Simulation summary

When TaTe2 [R3m] is calculated with r2SCAN+rVV10, the density is 8.82 g/cm³, the energy above competing phases is 23 meV/atom and the states at Fermi level is 0.41 per eV per atom. In the lab, TaTe2 (monoclinic, C2/m) shows a density of 9.4 g/cm³ (298 K). When Si, doped with 10^19.8 cm⁻³ B, grown at 1000 °C is calculated with VASP (PBEsol) (remark: in holes, at the solubility limit), the log10 of the doping limit per cm³ is 19.91.